Calculated properties

GGA-PBEsol predicts that AuAgIn2 (P3m1) (at 3 GPa) (remark: doubtful) has a ⟨v_F⟩ of 9.667 10⁵ m/s.
DFT-LDA gives Mg1 Mo1 Rh2 (P4/mmm) (remark: doubtful) a ⟨v_F⟩ of 5.047 10⁵ m/s.